DFT results

According to r2SCAN+U+rVV10, VK2Br5 [C2, monoclinic] has an electron mass (along b) of 7.8 m_e.
According to DFT (r2SCAN), defect chalcopyrite Ga2MnSe4 (for T = 300 K) has a lattice thermal conductivity (a) of 5.7 W/(m K), a lattice thermal conductivity (b) of 5.7 W/(m K) and a lattice thermal conductivity (c) of 8.0 W/(m K).